Calculated properties

DFT-r2SCAN predicts that Sc3Sb2Te in C2/c has a cell volume of 613.4 Å³ and a number of atoms in the cell of 24.